tetragonal ordered BaHf0.5Ti0.5N2 (P4mm); r2SCAN; specific heat at constant volume at 298 K 0.289 kJ/(kg K)
tetragonal niobium oxyphosphate; r2SCAN; specific heat at constant volume at 298 K 0.559 kJ/(kg K)
rock-salt CsH (Fm-3m); r²SCAN+rVV10; specific heat at constant volume at 298 K 0.293 kJ/(kg K)
monoclinic ZnMgAgF6 (C2/c); r2SCAN; specific heat at constant volume at 298 K 0.616 kJ/(kg K)
trigonal Bi4GeTe7 (P-3m1); r²SCAN+rVV10; specific heat at constant volume at 298 K 0.164 kJ/(kg K)
tetragonal BiOCl (P4/nmm); r²SCAN+rVV10; specific heat at constant volume at 298 K 0.256 kJ/(kg K)
trigonal AlBaSiH (P3m1); r2SCAN; specific heat at constant volume at 298 K 0.378 kJ/(kg K)
tetragonal ordered BeSn0.5Si0.5As2 (I-4); r2SCAN; specific heat at constant volume at 298 K 0.364 kJ/(kg K)
rhombohedral Zr3ScF15 (R-3c); r2SCAN; specific heat at constant volume at 298 K 0.648 kJ/(kg K)
ilmenite magnesium metastannate; r2SCAN; specific heat at constant volume at 298 K 0.486 kJ/(kg K)
HfTiS4 (P2/m); r²SCAN+rVV10; specific heat at constant volume at 298 K 0.378 kJ/(kg K)
CoSi3P3 (P21); r2SCAN; specific heat at constant volume at 298 K 0.595 kJ/(kg K)
monoclinic PdBa6S5 (C2/m); r²SCAN+rVV10; specific heat at constant volume at 298 K 0.265 kJ/(kg K)
CaGeS2 (Pmc21); r2SCAN; specific heat at constant volume at 298 K 0.523 kJ/(kg K)
Ca2RuO4 (Pbca); r2SCAN; specific heat at constant volume at 298 K 0.565 kJ/(kg K)
monoclinic thorium tritelluride (P2_1/m); r²SCAN+rVV10; specific heat at constant volume at 298 K 0.159 kJ/(kg K)